Computed values

AgInSeS (I2_12_12_1); TASK; calculated min. direct gap minus E_g (TASK mGGA): 0.00 eV
Ba2SrSb2 (P2_1/c); r2SCAN+rVV10; bulk modulus K: 27 GPa